First-principles data

## Al2 Pd13 [C2/m], elements: metals
r2SCAN meta-GGA results
minimum site-exchange energy of two unlike atoms: 0.09 eV

## CaGa2Sb2 [R-3m]
r²SCAN+rVV10 results
minimum site-exchange energy of two unlike atoms: 1.58 eV

## Au1 In1 Th1 [F$\bar{4}$3m], elements: metals
r2SCAN meta-GGA results
minimum site-exchange energy of two unlike atoms: 1.85 eV

## Cu3 Po4 Ta1 [P$\bar{4}$3m], elements: metals
r²SCAN+rVV10 results
minimum site-exchange energy of two unlike atoms: 2.76 eV